Crystal, Symmetry, Method, Result
monoclinic CaEr2Se4, P2/m, r2SCAN+rVV10, volume of the conventional unit cell (7 atoms) 191.5 Å³; volume per atom 27.35 Å³
WGeSiO6, P2, DFT-PBE, volume of the conventional unit cell (9 atoms) 148.1 Å³; volume per atom 16.46 Å³
orthorhombic Ag2GeSe2Te, Imm2, DFT-PBEsol, conventional cell volume (Z = 2) 320.8 Å³
cubic CoNi, Fd-3m, DFT-r2SCAN, volume of the conventional unit cell 339.2 Å³; number of atoms in the cell 32; volume per atom 10.60 Å³
trigonal ordered Cd0.75Hg0.25S0.75Se0.25, P3m1, DFT (LDA), cell volume (8 atoms) 198.2 Å³; volume per atom 24.78 Å³
rhombohedral SbSiTe3, R-3, r2SCAN+rVV10, "volume of the conventional unit cell (hexagonal axes, 30 atoms) 972.6 Å³"
CaVSbO6, P3, DFT-r2SCAN, unit cell volume (9 atoms) 113.6 Å³
hexagonal LiCo6P4, P-6m2, DFT-r2SCAN, volume of the conventional unit cell (11 atoms) 120.1 Å³